Simulation summary

Q: What does r2SCAN+U give for Mn₅As₃O₁₂Cl (space group P6₃/m, #176)?
A: The electrons per atom (filled shells, Mn 3d) is 5.2, the band centre from the valence band top (filled shells, Mn 3d) is -2.37 eV, the electrons per atom (filled shells, As 4s) is 0.5, the band centre from the valence band top (filled shells, As 4s) is -9.58 eV, the electrons per atom (filled shells, As 4p) is 1.2 and the band centre from the valence band top (filled shells, As 4p) is -5.96 eV.

Task: estimate the r2SCAN meta-GGA result for FeTa₂B₂ (space group P4/mbm, #127).
Answer: electrons per atom (filled shells, Ta 5d) 4.0, band centre from the Fermi level (filled shells, Ta 5d) -3.31 eV, electrons per atom (filled shells, Fe 3d) 6.7, band centre from the Fermi level (filled shells, Fe 3d) -2.45 eV, electrons per atom (filled shells, B 2p) 2.7 and band centre from the Fermi level (filled shells, B 2p) -4.16 eV

Q: What does r2SCAN meta-GGA give for SnPd₂SrSb (space group P4/nmm, #129)?
A: The electrons per atom (filled shells, Pd 4d) is 9.4, the band centre from the Fermi level (filled shells, Pd 4d) is -3.28 eV, the electrons per atom (filled shells, Sn 5s) is 1.5, the band centre from the Fermi level (filled shells, Sn 5s) is -7.52 eV, the electrons per atom (filled shells, Sn 5p) is 2.9 and the band centre from the Fermi level (filled shells, Sn 5p) is -2.90 eV.

Q: What does r2SCAN meta-GGA give for ZnV₂Ti₃ (space group P4/mmm, #123)?
A: The electrons per atom (filled shells, Ti 3d) is 3.0, the band centre from the Fermi level (filled shells, Ti 3d) is -1.51 eV, the electrons per atom (filled shells, V 3d) is 3.9, the band centre from the Fermi level (filled shells, V 3d) is -1.78 eV, the electrons per atom (filled shells, Zn 3d) is 9.9 and the band centre from the Fermi level (filled shells, Zn 3d) is -7.21 eV.

Q: What does r2SCAN meta-GGA give for OsVTa₆ (space group I4/mmm, #139)?
A: The electrons per atom (filled shells, Ta 5d) is 4.0, the band centre from the Fermi level (filled shells, Ta 5d) is -2.06 eV, the electrons per atom (filled shells, V 3d) is 3.9, the band centre from the Fermi level (filled shells, V 3d) is -1.40 eV, the electrons per atom (filled shells, Os 5d) is 6.9 and the band centre from the Fermi level (filled shells, Os 5d) is -3.19 eV.

Q: What does r2SCAN meta-GGA give for MgAlBO4 (space group Pnma)?
A: The electrons per atom (filled shells, Al 3p) is 0.7, the band centre from the valence band top (filled shells, Al 3p) is -3.77 eV, the electrons per atom (filled shells, B 2p) is 1.0, the band centre from the valence band top (filled shells, B 2p) is -4.64 eV, the electrons per atom (filled shells, O 2p) is 5.1 and the band centre from the valence band top (filled shells, O 2p) is -2.57 eV.

Task: estimate the r2SCAN meta-GGA result for LuGdS₃ (space group Cmcm, #63).
Answer: electrons per atom (filled shells, Gd 5d) 1.8, electrons per atom (filled shells, Gd 4f) 7.1, band centre from the valence band top (filled shells, Gd 4f) -4.86 eV, electrons per atom (filled shells, Lu 5d) 1.9, electrons per atom (filled shells, Lu 4f) 14 and band centre from the valence band top (filled shells, Lu 4f) -4.19 eV

Q: What does r2SCAN meta-GGA give for BaPd4In2Sn (space group R-3m)?
A: The electrons per atom (filled shells, In 5p) is 2.1, the band centre from the Fermi level (filled shells, In 5p) is -2.80 eV, the electrons per atom (filled shells, Sn 5s) is 1.3, the band centre from the Fermi level (filled shells, Sn 5s) is -8.15 eV, the electrons per atom (filled shells, Sn 5p) is 2.5 and the band centre from the Fermi level (filled shells, Sn 5p) is -4.22 eV.

Task: estimate the r2SCAN+U result for BaCo₃C₄O₁₂ (space group R3, #146).
Answer: electrons per atom (filled shells, O 2p) 4.9 and band centre from the valence band top (filled shells, O 2p) -3.83 eV

Q: What does r2SCAN+rVV10 give for C₁₄H₃₀N₈O₄Pt (space group P1̄, #2)?
A: The electrons per atom (filled shells, Pt 5d) is 8.5, the band centre from the valence band top (filled shells, Pt 5d) is -1.94 eV, the electrons per atom (filled shells, C 2p) is 2.6, the band centre from the valence band top (filled shells, C 2p) is -6.25 eV, the electrons per atom (filled shells, O 2p) is 4.6 and the band centre from the valence band top (filled shells, O 2p) is -4.23 eV.

Task: estimate the r2SCAN meta-GGA result for Sc3Ru2PdIn3 (space group P-62m).
Answer: electrons per atom (filled shells, In 5s) 1.2, band centre from the Fermi level (filled shells, In 5s) -6.00 eV, electrons per atom (filled shells, In 5p) 2.2 and band centre from the Fermi level (filled shells, In 5p) -2.74 eV

Q: What does r2SCAN meta-GGA give for ordered Ba₁.₅Sr₀.₅Ge (space group Ibam, #72)?
A: The electrons per atom (filled shells, Ba 5p) is 6.0, the band centre from the valence band top (filled shells, Ba 5p) is -14.29 eV, the electrons per atom (filled shells, Ge 4s) is 1.7, the band centre from the valence band top (filled shells, Ge 4s) is -7.26 eV, the electrons per atom (filled shells, Ge 4p) is 4.3 and the band centre from the valence band top (filled shells, Ge 4p) is -1.05 eV.

Task: estimate the r2SCAN meta-GGA result for Zn₄AuSr₂Si₃ (space group P4̄m2, #115).
Answer: electrons per atom (filled shells, Au 5d) 9.7, band centre from the Fermi level (filled shells, Au 5d) -4.85 eV, electrons per atom (filled shells, Zn 3d) 10, band centre from the Fermi level (filled shells, Zn 3d) -7.67 eV, electrons per atom (filled shells, Si 3p) 4.0 and band centre from the Fermi level (filled shells, Si 3p) -2.79 eV

Task: estimate the r2SCAN meta-GGA result for InNi₆Sb (space group Pmm2, #25).
Answer: electrons per atom (filled shells, Sb 5s) 1.6, band centre from the Fermi level (filled shells, Sb 5s) -11.04 eV, electrons per atom (filled shells, Sb 5p) 3.6 and band centre from the Fermi level (filled shells, Sb 5p) -5.20 eV

Q: What does r2SCAN+rVV10 give for RbThSe2Cl (space group P21/m)?
A: The electrons per atom (filled shells, Rb 4p) is 6.0, the band centre from the valence band top (filled shells, Rb 4p) is -9.66 eV, the electrons per atom (filled shells, Th 6d) is 2.2, the electrons per atom (filled shells, Th 5f) is 0.6, the band centre from the valence band top (filled shells, Th 5f) is -0.78 eV and the electrons per atom (filled shells, Se 4p) is 4.7.

Task: estimate the r2SCAN meta-GGA result for Cr2Co3Ni3 (space group Pmmm).
Answer: electrons per atom (filled shells, Cr 3d) 5.1, band centre from the Fermi level (filled shells, Cr 3d) -2.74 eV, electrons per atom (filled shells, Co 3d) 7.8, band centre from the Fermi level (filled shells, Co 3d) -2.64 eV, electrons per atom (filled shells, Ni 3d) 8.8 and band centre from the Fermi level (filled shells, Ni 3d) -2.33 eV

Task: estimate the r2SCAN meta-GGA result for Al₂PdRu (space group P4/mmm, #123).
Answer: electrons per atom (filled shells, Ru 4d) 7.7, band centre from the Fermi level (filled shells, Ru 4d) -2.51 eV, electrons per atom (filled shells, Pd 4d) 9.3, band centre from the Fermi level (filled shells, Pd 4d) -4.03 eV, electrons per atom (filled shells, Al 3p) 2.0 and band centre from the Fermi level (filled shells, Al 3p) -4.22 eV

Q: What does r2SCAN meta-GGA give for NbCoTlSe₃ (space group P2₁/m, #11)?
A: The electrons per atom (filled shells, Tl 6s) is 1.9, the band centre from the valence band top (filled shells, Tl 6s) is -5.58 eV, the electrons per atom (filled shells, Tl 6p) is 1.0, the electrons per atom (filled shells, Co 3d) is 7.7, the band centre from the valence band top (filled shells, Co 3d) is -2.31 eV and the electrons per atom (filled shells, Nb 4d) is 4.1.

Task: estimate the r2SCAN meta-GGA result for In₂Zn₁₅Ba₂ (space group R3̄m, #166).
Answer: electrons per atom (filled shells, In 5p) 3.3 and band centre from the Fermi level (filled shells, In 5p) -3.64 eV

Q: What does r2SCAN meta-GGA give for LiRhO2 (space group Fd-3m)?
A: The electrons per atom (filled shells, Rh 4d) is 7.4, the band centre from the valence band top (filled shells, Rh 4d) is -2.39 eV, the electrons per atom (filled shells, O 2p) is 5.0 and the band centre from the valence band top (filled shells, O 2p) is -4.54 eV.

Task: estimate the r2SCAN+rVV10 result for C₃H₃CsN₂O₃S (space group P2₁/c, #14).
Answer: electrons per atom (filled shells, N 2p) 3.4, band centre from the valence band top (filled shells, N 2p) -4.28 eV, electrons per atom (filled shells, H 1s) 0.6, band centre from the valence band top (filled shells, H 1s) -6.74 eV, electrons per atom (filled shells, S 3p) 1.5 and band centre from the valence band top (filled shells, S 3p) -6.60 eV

Task: estimate the r2SCAN meta-GGA result for Ru₂ZnBa₆O₁₂ (space group C2/m, #12).
Answer: electrons per atom (filled shells, O 2p) 5.2 and band centre from the valence band top (filled shells, O 2p) -2.23 eV

Q: What does r2SCAN meta-GGA give for Sr2Ta2O7 (space group Fd-3m)?
A: The electrons per atom (filled shells, Ta 5d) is 2.3, the band centre from the valence band top (filled shells, Ta 5d) is -5.50 eV, the electrons per atom (filled shells, O 2p) is 5.0 and the band centre from the valence band top (filled shells, O 2p) is -3.76 eV.

Task: estimate the r2SCAN+rVV10 result for Sn₃Sb (space group C222, #21).
Answer: electrons per atom (filled shells, Sn 5s) 1.6, band centre from the Fermi level (filled shells, Sn 5s) -6.95 eV, electrons per atom (filled shells, Sn 5p) 2.4, band centre from the Fermi level (filled shells, Sn 5p) -3.32 eV, electrons per atom (filled shells, Sb 5s) 1.7 and band centre from the Fermi level (filled shells, Sb 5s) -9.21 eV

Q: What does r2SCAN meta-GGA give for GaZnHfMg (space group Pmmm, #47)?
A: The electrons per atom (filled shells, Ga 4p) is 2.9 and the band centre from the Fermi level (filled shells, Ga 4p) is -2.91 eV.

Task: estimate the r2SCAN meta-GGA result for Ir₂FeSr₂ (space group Immm, #71).
Answer: electrons per atom (filled shells, Fe 3d) 6.6, band centre from the Fermi level (filled shells, Fe 3d) -3.08 eV, electrons per atom (filled shells, Ir 5d) 8.4 and band centre from the Fermi level (filled shells, Ir 5d) -2.51 eV

Task: estimate the r2SCAN meta-GGA result for AlRhNi₈La₂ (space group Cmmm, #65).
Answer: electrons per atom (filled shells, Rh 4d) 8.4, band centre from the Fermi level (filled shells, Rh 4d) -2.61 eV, electrons per atom (filled shells, Al 3p) 2.4 and band centre from the Fermi level (filled shells, Al 3p) -3.32 eV

Task: estimate the r2SCAN meta-GGA result for Y2AgGa2 (space group P4/mbm).
Answer: electrons per atom (filled shells, Ga 4p) 2.4 and band centre from the Fermi level (filled shells, Ga 4p) -2.07 eV

Task: estimate the r2SCAN meta-GGA result for Cd₂KCs₃F₉ (space group P3̄m1, #164).
Answer: electrons per atom (filled shells, Cs 5p) 5.9, band centre from the Fermi level (filled shells, Cs 5p) -5.14 eV, electrons per atom (filled shells, K 3p) 6.0, band centre from the Fermi level (filled shells, K 3p) -9.75 eV, electrons per atom (filled shells, Cd 4d) 9.8 and band centre from the Fermi level (filled shells, Cd 4d) -5.52 eV

Task: estimate the r2SCAN meta-GGA result for Hf₆GaN₃ (space group P2₁/m, #11).
Answer: electrons per atom (filled shells, Ga 4s) 1.1, band centre from the Fermi level (filled shells, Ga 4s) -6.86 eV, electrons per atom (filled shells, Ga 4p) 2.5, band centre from the Fermi level (filled shells, Ga 4p) -2.54 eV, electrons per atom (filled shells, Hf 5d) 2.7 and band centre from the Fermi level (filled shells, Hf 5d) -2.67 eV

Task: estimate the r2SCAN meta-GGA result for TlSb4F13 (space group I-4).
Answer: electrons per atom (filled shells, Tl 6s) 2.0, band centre from the valence band top (filled shells, Tl 6s) -1.32 eV, electrons per atom (filled shells, Tl 6p) 0.3, band centre from the valence band top (filled shells, Tl 6p) -3.32 eV, electrons per atom (filled shells, Sb 5s) 1.7 and band centre from the valence band top (filled shells, Sb 5s) -4.82 eV

Task: estimate the r2SCAN meta-GGA result for Pd₇Ge (space group Fm3̄m, #225).
Answer: electrons per atom (filled shells, Pd 4d) 9.3, band centre from the Fermi level (filled shells, Pd 4d) -2.65 eV, electrons per atom (filled shells, Ge 4s) 1.5, band centre from the Fermi level (filled shells, Ge 4s) -8.65 eV, electrons per atom (filled shells, Ge 4p) 2.5 and band centre from the Fermi level (filled shells, Ge 4p) -4.34 eV